Simulation summary

## BaP4O11 (space group #14)
r2SCAN results
heat capacity Cv at 50 K: 62 J/(mol K)
heat capacity Cv at 100 K: 117 J/(mol K)
heat capacity Cv at 200 K: 197 J/(mol K)
heat capacity Cv at 298 K: 251 J/(mol K)
heat capacity Cv at 600 K: 336 J/(mol K)
heat capacity Cv at 1000 K: 373 J/(mol K)

## manganese(II) phosphate (Mn3(PO4)2) (space group #14)
r²SCAN+U results
heat capacity Cv at 50 K: 38 J/(mol K)
heat capacity Cv at 100 K: 99 J/(mol K)
heat capacity Cv at 200 K: 177 J/(mol K)
heat capacity Cv at 298 K: 222 J/(mol K)
heat capacity Cv at 600 K: 285 J/(mol K)
heat capacity Cv at 1000 K: 308 J/(mol K)